compound & space group & case & method & remark & mean electron mass [electron masses] \\
\hline
BaYCuFeO5 & P4mm, no. 99 & - & r²SCAN+U & - & 0.98 \\
CdSiN2 & I-42d & -1.2% biaxial strain in the (001) plane & GLLB-SC & - & 0.32 \\
AgAuZnSiS4 & I-4, no. 82 & - & HLE16 & - & 0.30 \\
Sn2SiN4 & Imma, no. 74 & - & GLLB-SC & - & 0.20 \\
Bi4NiS7 & C2/m, no. 12 & - & r2SCAN & - & 1.80 \\
InAlBP3 & Pmn21, no. 31 & - & TASK & - & 0.38 \\
CuH10As4O16 & P-1, no. 2 & - & r²SCAN+rVV10 & - & 32.00 \\
Tl3Nd2SmSe6 & C2/m, no. 12 & - & r²SCAN+rVV10 & - & 0.72 \\
SrCu3InSe4 & Ama2, no. 40 & on the lattice of SrCu3InS4 & PBEsol & - & 0.15 \\
KNaSr2Cl6 & R3, no. 146 & - & LDA & - & 0.42 \\
Sr2CoMoO6 & P21/c, no. 14 & - & r²SCAN+U & - & 3.00 \\
BaSrPBr & R3m, no. 160 & - & r2SCAN & - & 0.64 \\
Cs2PdCrS4 & Fddd, no. 70 & - & r²SCAN+rVV10 & - & 5.40 \\
NaClF2 & P63/mmc, no. 194 & - & r2SCAN & - & 1.00 \\
MgZn2Te3 & Cc, no. 9 & - & r²SCAN+rVV10 & - & 0.16 \\
C14H20N2O10 & P-1, no. 2 & - & r²SCAN+rVV10 & - & 8.40 \\
Sr2Ca4Te3Se3 & C2/m, no. 12 & - & AM05 & doubtful & 0.38 \\
RaAg2SiS4 & I222 & +1.2% shear strain between [010] and [001] & PBEsol & - & 0.25 \\
RbCrVI6 & P312 & - & r²SCAN+U+rVV10 & - & 6.90 \\
BaSrAuSb & F-43m, no. 216 & - & PBEsol & - & 0.14 \\
Sr2VMoO6 & Cmmm, no. 65 & - & r²SCAN+U & - & 1.30 \\
Rb2ThI5Cl & I4mm, no. 107 & - & r²SCAN+rVV10 & - & 1.60 \\
Bi3AlS6 & Cmc21, no. 36 & - & r²SCAN+rVV10 & - & 0.44 \\
Cs3Rb3ZnF8 & R-3m, no. 166 & - & r2SCAN & - & 0.62 \\